First-principles data

Task: estimate the hybrid DFT (HSE06) result for Br on O's site in amorphous Si2N2O (mean over sites) (remark: this method missed its lab check in oxides; a learned potential made the glass).
Answer: 0 → +1 charge transition level above the valence band top, atoms fixed in the relaxed structure of charge state 0 0.76 eV, vertical transition level (0 → +1), depth below the conduction band minimum 3.93 eV, 0 → -1 charge transition level above the valence band top, atoms fixed in the relaxed structure of charge state 0 3.70 eV and vertical transition level (0 → -1), depth below the conduction band minimum 0.95 eV

Task: estimate the hybrid DFT (HSE06) result for interstitial C in Al2HfO5 glass (site-to-site average) (remark: this method missed its lab check; a learned potential made the glass; only 2 of 6 sites gave a value).
Answer: 0 → -1 charge transition level above the valence band top, atoms fixed in the relaxed structure of charge state 0 5.25 eV and vertical transition level (0 → -1), depth below the conduction band minimum 0.61 eV